Calculated properties

At the r2SCAN level, CdHg2ZnS4 (cadmium mercury zinc sulfide) (P3m1) (remark: doubtful) shows a lattice contribution to the c-axis thermal conductivity at 300 K of 0.653 W/(m K).
At the r2SCAN level, Al5As3InP3 (P3m1) (remark: doubtful) shows a lattice contribution to the c-axis thermal conductivity at 300 K of 9.582 W/(m K).